Crystal, Space group, Functional, Remark, Result
orthorhombic K3BAs2, Immm, DFT (r2SCAN), -, cell volume V (Z = 2) 382.0 Å³
hexagonal NiTaP2, P6_3/mmc, DFT (PBEsol), -, cell volume V 109.5 Å³; number of atoms in the cell 8
triclinic C16H10ClCuN5O, P-1, r2SCAN+rVV10, -, cell volume V (68 atoms) 695.6 Å³
wurtzite InN, P63mc, rev-vdW-DF2, -, cell volume V 64.62 Å³; number of atoms in the cell 4
tetragonal Zr4CoPt, I422, r2SCAN+rVV10, -, cell volume V 229.6 Å³; number of formula units Z 2
orthorhombic CdSnAs2, Ama2, DFT (r2SCAN), -, cell volume V 913.5 Å³; number of atoms in the cell 32
cementite-type Pd3Si, -, r2SCAN+rVV10, -, cell volume V 229.4 Å³; number of formula units Z 4
trigonal GaB2P3, P3m1, DFT (r2SCAN), -, cell volume V (6 atoms) 86.05 Å³; volume per atom 14.34 Å³
tetragonal WCoPt2, I4/mmm, DFT (r2SCAN), -, cell volume V 113.8 Å³; number of atoms in the cell 8; volume per atom 14.23 Å³
AlB4N3P2, R3m, DFT (PBEsol), -, "cell volume V (hexagonal axes, 30 atoms) 272.6 Å³; volume per atom 9.086 Å³"
monoclinic CsYNi4As4, C2/m, MACE-MPA-0 (machine-learned potential), -, cell volume V (20 atoms) 421.5 Å³
orthorhombic PbTiO2S, Pmm2, SevenNet-0 (machine-learned potential), doubtful: it relaxed to a cell whose proportions differ from the given one's by over 8%, cell volume V 84.78 Å³; number of atoms in the cell 5